VNi2Pt (space group No. 119) by r²SCAN (remark: metallic, and in good metals electrons carry most of the heat) → K/μ 2.22, P-wave velocity V_P 5.56 km s⁻¹, transverse acoustic velocity 2.95 km s⁻¹, Debye sound velocity v_D 3.30 km s⁻¹, Debye temperature 426 K, κ_ph,min 1.2 W/(m·K)
Sr3Pd2Au2Ge4 (space group Immm) by r²SCAN (remark: metallic, and in good metals electrons carry most of the heat) → K/μ 2.56, P-wave velocity V_P 3.78 km s⁻¹, transverse acoustic velocity 1.92 km s⁻¹, Debye sound velocity v_D 2.15 km s⁻¹, Debye temperature 226 K, κ_ph,min 0.53 W/(m·K)